First-principles data

* cubic Ni4PdIn (space group F-43m, No. 216): DFT-r2SCAN Ni 3d PDOS at EF (states/eV/Ni atom) 0.84, Pd 4d PDOS at EF (states/eV/Pd atom) 0.32, In 5s PDOS at EF (states/eV/In atom) 0.076, In 5p PDOS at EF (states/eV/In atom) 0.20